rhombohedral AlB4N5 (R3m, rhombohedral) by GFN1-xTB (tight binding) -> hole mass (harmonic mean over directions) 2.795 m_e